{"compound": "MnCo2ZnC", "space_group": "P4/mmm, #123", "method": "r²SCAN", "logarithmic volume derivative of the magnetic moment": 1.14}
{"compound": "Ca2CoZnN", "space_group": "P4/mmm, #123", "method": "r²SCAN", "logarithmic volume derivative of the magnetic moment": 2.42, "bulk modulus [GPa]": 65.0}